Calculated properties

[rev-vdW-DF2] Mn₄SeTe₃ (space group P4mm): conventional cell volume = 199.0 Å³, number of formula units Z = 1
[r2SCAN+rVV10] hexagonal Cr₅Si₃: conventional cell volume = 198.2 Å³, number of formula units Z = 2
[MS-PBEl] BeCdZn₂Se₄ (space group R3m): conventional cell volume (hexagonal axes, Z = 3) = 556.4 Å³
[r2SCAN+D3(BJ)] Y₂H₂SeS₃ (space group Pm): conventional cell volume = 175.4 Å³, number of formula units Z = 1
[r²SCAN] Zr₆CrRu₅ (space group Immm): conventional cell volume = 418.3 Å³, number of formula units Z = 2, volume per atom = 17.43 Å³
[r2SCAN+rVV10] MgSc₂Te₄ (space group Pnma): conventional cell volume = 855.7 Å³, number of formula units Z = 4
[r2SCAN+U+rVV10] V₂O₃F₂ (space group C2/m): conventional cell volume = 157.9 Å³, number of atoms in the cell = 14, volume per atom = 11.28 Å³
[MACE-MPA-0 (machine-learned potential)] ilmenite-type LiNbO₃ (space group R3̄): conventional cell volume (hexagonal axes, 30 atoms) = 352.5 Å³